DFT results

[r2SCAN meta-GGA] Sc8Cu2Zn (C2/m): number of interstitial electrons per formula unit = 0.41
[r2SCAN meta-GGA] Fe2CoIr9 (P4/mmm, #123): mean Fe Bader volume = 9.0 Å^3, mean Co Bader volume = 9.2 Å^3, mean Ir Bader volume = 15.3 Å^3
[r2SCAN meta-GGA] FeRh12B6 (Im-3, #204): DOS at E_F = 0.47 per eV per atom
[r2SCAN meta-GGA] In7GaO12 (C2/c, #15): gravimetric heat capacity (T = 300 K) = 0.376 J/(g K)
[evGW0@PBEsol] monoclinic RbCN (Cc, #9): calculated bandgap energy = 9.37 eV
[HISS] HfNb2CN2 (I4mm), (110) surface, 4.4 Å film: DOS within ~0.2 eV of E_F = 0.294 states/eV per atom
[GW (G0W0 from HSE06)] rhombohedral BaBiO3 (R-3, #148): calculated largest energy gap near the Fermi level = 1.034 eV, calculated gap between the highest occupied and lowest unoccupied levels = 1.034 eV
[r2SCAN meta-GGA] barite-type BaSeO4, (210) face, terminated by O over O and 2 O, from the bulk band edges: VBM depth below vacuum = 8.09 eV
[r2SCAN+rVV10 shifted to the HSE06 gap] K2NiTe2 (Immm, #71): static refractive index n(0) = 2.42, optical dielectric constant = 5.88, refractive index at 589 nm = 2.71, birefringence Δn at long wavelengths = 0.740, refractive-index anisotropy at 589 nm = 1.116, direct optical absorption onset E_onset at 1 μm⁻¹ = 2.71 eV
[r2SCAN meta-GGA] CsRb2CdF5 (Immm, #71): energy above the convex hull = 3 meV per atom, cohesive energy of the solid = 3.64 eV per atom, density ρ = 4.52 g/cm^3
[r2SCAN meta-GGA] Gd6Ni2Sn (Immm, #71): magnetic moment = 0.00 Bohr magnetons per atom
[SevenNet-l3i5 (machine-learned potential)] Pd8CuIn2 (C2/m): bulk elastic modulus = 130 GPa
[r2SCAN+SOC] PrAgPb (P63mc, #186), free carriers (electrons) (remark: The undoped crystal's own electrons and holes change the coefficient by 10 μV/K or more up to 10²¹ per cm³ at 300 K, up to 10²¹ at 600 K and up to 10²¹ at 900 K, and the second set's often at heavier doping and lower temperature too. Those values hang on the overlap, and on giving electrons and holes the same relaxation time. r2SCAN can close a real gap. In the DFT code and without spin-orbit coupling, HSE06 gives these bands no gap): S (900 K, doping 1e+18 cm⁻³) = -34 μV K⁻¹, S (900 K, doping 1e+19 cm⁻³) = -34 μV K⁻¹, S (900 K, doping 1e+20 cm⁻³) = -39 μV K⁻¹, S (900 K, doping 1e+21 cm⁻³) = -56 μV K⁻¹
[EAM (force field)] Co4PdPt3 (I4/mmm): frequency of the lowest Γ-point optical mode (negative values denote imaginary frequencies) = 53.38 1/cm
[r2SCAN meta-GGA] FePt3Cu2 (Cmmm, #65): ρλ product along the least favorable axis = 22.8 ×10⁻¹⁶ Ω m²
[HISS] Fe2Co3Ge (P-3m1, #164), (10-10) face, 3.4 Å film: calculated bandgap energy = 0.00 eV
[r2SCAN meta-GGA] Y2RuPtAl4 (Amm2): unscreened Drude plasma frequency ħω_p = 3.63 eV, lowest bare plasma energy over all polarisations = 3.14 eV, lowest bulk plasmon energy = 15.68 eV, localised surface plasmon Q factor (−ε_1/ε_2) for 633 nm light = 0.10, solar absorptance α_s (opaque) = 43 %, VLT (10 nm film) = 28 %
[r2SCAN meta-GGA] LaTlO3 (P63/mmc, #194), on the lattice of LaInO3 (remark: without LO-TO splitting): highest phonon wavenumber at q = 0 (without LO–TO splitting) = 611 1/cm
[HSE06+SOC] Cu6SnWS8 (F-43m, #216), free carriers (electrons): S (300 K, doping 1e+18 cm⁻³) = -316 μV K⁻¹, S (300 K, doping 1e+19 cm⁻³) = -140 μV K⁻¹, S (300 K, doping 1e+20 cm⁻³) = -51 μV K⁻¹, S (300 K, doping 1e+21 cm⁻³) = -61 μV K⁻¹
[r2SCAN meta-GGA] BiMg2O4 (Fd-3m, #227), (100) face: surface energy = 1.04 J/m2
[r2SCAN meta-GGA] Ru3Zn (Pmmm, #47): average nearest-neighbour interatomic distance = 2.560 Å, a-axis lattice constant = 2.720 Å, lattice parameter b = 3.828 Å, length of lattice vector c = 5.179 Å, mean Ru-site bond distance (CN = 12) = 2.676 Å
[HSE06+SOC] Al0.8125Ga0.1875As0.125P0.875/AlGaP (18.75% Al) heterojunction on a (001) GaP substrate: band offset CBM(Al0.1875Ga0.8125P) − CBM(Al0.8125Ga0.1875As0.125P0.875) = 0.391 eV, band offset VBM(Al0.8125Ga0.1875As0.125P0.875) − VBM(Al0.1875Ga0.8125P) = -0.245 eV, calculated band gap of Al0.8125Ga0.1875As0.125P0.875 = 2.087 eV, calculated band gap of Al0.1875Ga0.8125P = 2.233 eV
[r2SCAN+rVV10] NaPaNpSe4 (Imma, #74): formation energy per atom = -1.64 eV per atom
[r2SCAN meta-GGA] Bi6O8S (R-3, #148): bulk elastic modulus = 18 GPa